| formula | symmetry | case | theory | remark | result |
|---|---|---|---|---|---|
| Sr2InTaO6 | P21/c | O vacancy, site 4e at 0.33 0.23 0.04, in the growth that favours it most | r2SCAN with HSE06 band edges | further charges may be stable | defect formation energy E^f for a mid-gap Fermi level 1.35 eV |
| Pd2TiTe6 | C2/m | - | r2SCAN+rVV10 | - | DOS at the Fermi level (SOC included) 0.58 per eV per atom |
| Pb4Mg2S5Se | Pmm2, #25 | neutral V_S (site 2 of 5), relative to the pure elements, supercell of 24 atoms | PET-OMAD-S (machine-learned potential) | - | formation energy 2.45 eV |
| rubidium silver rhodium fluoride RbAg2RhF6 | R-3, #148 | -0.8% (11-20) biaxial strain | WC | - | E_strain 0.259 meV/atom; avg. in-plane stress (+ = tension) -0.313 GPa |
| potassium lead bromide K2PbBr4 | C2/m, #12 | - | evGW0@r2SCAN | - | computed E_g^dir 4.939 eV |
| Ba2Sr4As3O2 | I4/mmm | - | r2SCAN+rVV10 | - | ε′(633 nm) 5.1; ε_2 at 633 nm 1.0 |
| TiSi2O6 | C2/c, #15 | H_i, at the allowed chemical potentials that minimize its formation energy | r2SCAN with HSE06 band edges | further charges may be stable | formation energy at the VBM for charge state +1 -2.41 eV; formation energy at the VBM for charge state -1 7.01 eV |
| zircon-type HfSiO4 | - | (V_O + N_O) complex | HSE06 hybrid DFT | - | (3+/2+) defect level above the top of the valence band 0.93 eV; (3+/2+) defect level below the bottom of the conduction band 6.31 eV; (2+/1+) defect level above the top of the valence band 1.91 eV; (2+/1+) defect level below the bottom of the conduction band 5.33 eV; (1+/1−) defect level above the top of the valence band 3.76 eV; (1+/1−) defect level below the bottom of the conduction band 3.48 eV |